Computed values

[DFT-r2SCAN] BaPdSi3 (I4mm, No. 107): magnitude of the Pd quadrupole coupling constant = 17.7 MHz, position of the highest-frequency peak in the palladium NQR spectrum = 5.30 MHz
[DFT-r2SCAN] Pd12Bi3Te (P4/mmm, No. 123): 4d orbital population per Pd atom (occupied states) = 9.3, barycentre of the filled part of the Pd 4d band referenced to the Fermi energy = -2.78 eV, 6s orbital population per Bi atom (occupied states) = 1.7, barycentre of the filled part of the Bi 6s band referenced to the Fermi energy = -11.50 eV, 6p orbital population per Bi atom (occupied states) = 2.9, barycentre of the filled part of the Bi 6p band referenced to the Fermi energy = -4.73 eV
[DFT-r2SCAN] hexagonal La2O3 (P-3m1), Si on La's site: metastable (+/0) thermodynamic transition level above the valence band edge = 3.97 eV, metastable (0/-) thermodynamic transition level above the valence band edge = 3.93 eV
[DFT-r2SCAN] Ca4YMg5 (P4/mmm, No. 123): logarithmic volume derivative of the magnetic moment = -0.07, bulk modulus −V(∂P/∂V) = 29.1 GPa
[HSE06 + SOC] Pd3V2S8 (P-3m1, No. 164), free carriers (electrons): S (600 K, doping 1e+18 cm⁻³) = -646 μV K⁻¹, S (600 K, doping 1e+19 cm⁻³) = -448 μV K⁻¹, S (600 K, doping 1e+20 cm⁻³) = -255 μV K⁻¹, S (600 K, doping 1e+21 cm⁻³) = -84 μV K⁻¹
[AM05] BaMgSnAs2 (Cc, No. 9): D(E) averaged from about 0.4 eV below to about 0.4 eV above E_F = 0.123 states/eV per atom
[DFT-HSE06] Zn2GeSiN4 (P21), (10-1) surface, ending in N (out of ZnN) over Zn (out of ZnN) and Zn, from the bulk band edges: surface IP = 7.05 eV
[r2SCAN0] MgLi2SiTe4 (I-42m), -2% uniaxial strain along [100]: calculated band gap = 3.07 eV
[DFT-r2SCAN] Rh3PdB2 (C2/m): ε_2^inter(0.5 eV) = 97, ε_2^inter(0.75 eV) = 51, ε_2^inter(1 eV) = 44, ε_2^inter(1.25 eV) = 37, ε_2^inter(1.5 eV) = 29, ε_2^inter(2 eV) = 18
[DFT-r2SCAN] TbNiAl2 (Cmcm, No. 63): average net Bader charge per Tb atom = 1.43 e, average net Bader charge per Ni atom = -3.11 e, average net Bader charge per Al atom = 0.84 e
[DFT-r2SCAN] Hf2Pd5Pt5 (C2/m, No. 12): CIE L* = 80, a* = 1, b* value = 0.00, CIE 1976 a,b chroma = 1
[r2SCAN+rVV10] bilayer with PbBi2Te4 on top of GaTe: interlayer binding energy = 12.71 meV Å⁻², d_int = 3.817 angstrom, interface dipole = 0.072 eV
[DFT-HSE06] Mg2ZnO3 (Cmc21, No. 36), O vacancy (V_O), Wyck. 4a, frac. coords. 0 0.33 0.89 (remark: further charges may be stable): (2+/+) thermodynamic transition level above the valence band edge = 2.04 eV, (2+/+) thermodynamic transition level below the conduction band edge = 2.25 eV, (+/0) thermodynamic transition level above the valence band edge = 2.29 eV, (+/0) thermodynamic transition level below the conduction band edge = 2.01 eV
[DFT-r2SCAN] Cu4Ge (I4/m, No. 87): shear modulus = 50.9 GPa, modulus of elasticity in tension = 137 GPa, Poisson's ratio (μ) = 0.35, density ρ = 8.92 g/cc, bulk modulus −V(∂P/∂V) = 148 GPa, Ranganathan–Ostoja-Starzewski anisotropy index = 1.1
[GFN1-xTB (tight binding)] GeC (germanium carbide) (R3m, No. 160): orientationally averaged effective hole mass (harmonic average) = 0.496 m_e
[r2SCAN + SOC] MoFeNiRh (I-4m2, No. 119): orbital moment μ_L of Fe for spins parallel to the c axis = 0.054 Bohr magnetons
[revPBE+D3] ErAG (erbium aluminum garnet): E_form = -3.27 eV/atom
[DFT-r2SCAN] In2(CN2)3 (R-3c): frequency of the highest phonon mode = 2257 1/cm, mean vibrational frequency = 588 1/cm, Debye temp. (from avg. phonon frequency) = 1127 K, largest phonon DOS gap = 660 1/cm, zero-point energy = 109.3 meV/atom, heat capacity per unit mass at constant volume and 298 K = 0.509 J/(g K)
[DFT-r2SCAN] CrCu4Sn (F-43m, No. 216): average net Bader charge per Cr atom = 0.78 e, average net Bader charge per Cu atom = -0.22 e, average net Bader charge per Sn atom = 0.09 e
[DFT-r2SCAN] Ti6RuTe2 (P-62m): ρ × λ (worst axis) = 36.9 ×10⁻¹⁶ Ω m²
[DFT-r2SCAN] Sr2Zn(OH)6 (strontium hexahydroxozincate) (P21/c, No. 14): frequency of the highest phonon mode = 3685 1/cm, highest long-wavelength LO phonon frequency ω_LO = 3685 1/cm, mean vibrational frequency = 835 1/cm, Debye temp. (from avg. phonon frequency) = 1602 K, largest phonon DOS gap = 2565 1/cm, zero-point energy = 155.3 meV/atom
[r2SCAN shifted to the HSE06 gap] PbPu(AsO4)2 (C2/m): RI (long-wavelength limit) = 1.86, electronic contribution to the dielectric constant = 3.45, real part of the complex refractive index at 589 nm = 1.90, long-wavelength Δn = 0.064, optical anisotropy Δn (589 nm) = 0.066, Abbe number = 31
[r2SCAN+SOC] V6PtGa (Pm-3, No. 200), Al dopant on a Ga site (Al_Ga), 1 out of 4: energy of substitution = 0.10 eV
[r2SCAN + SOC] Cs2PtC2 (P-3m1, No. 164), free carriers (electrons) (remark: The undoped crystal's own electrons and holes change the coefficient by 10 μV/K or more up to 10¹⁸ per cm³ at 900 K, and the second set's often at heavier doping and lower temperature too. Those values hang on the gap, and on giving electrons and holes the same relaxation time. r2SCAN usually makes a gap too narrow. HSE06 gives these bands a gap of 1.53 eV): S (300 K, doping 1e+18 cm⁻³) = -417 μV K⁻¹, S (300 K, doping 1e+19 cm⁻³) = -226 μV K⁻¹, S (300 K, doping 1e+20 cm⁻³) = -87 μV K⁻¹, S (300 K, doping 1e+21 cm⁻³) = -53 μV K⁻¹